In₂Ga₂BAs₅ (Cm), uniaxial [100] strain of -2%
functional: hybrid DFT (HSE06)
longest In bond length in the first coordination shell: 2.623 Å
average lateral strain: 0.362 %